Computed values

When Mg2RuZn (Imm2) is calculated with r2SCAN, the imaginary part of the interband dielectric function at 3 eV is 15 and the imaginary part of the interband dielectric function at 5 eV is 7.5.
We ran r²SCAN+U on LiMn(CO3)(SO4) (P21) and found that its energy separation to the next valence band of the same spin is 0.04 eV.
We ran r²SCAN+rVV10 on C10H6I2 (Cc) and found that its effective hole mass along a direction tilted 12° from the c axis is 4.8 mₑ, its effective hole mass along a direction tilted 12° from the normal to the b–c plane is 8.0 mₑ and its b-axis hole effective mass is 16 mₑ.
We ran r²SCAN+rVV10 on PdRh2Te6 (P-31m) and found that its g(EF) is 0.40 per eV per atom.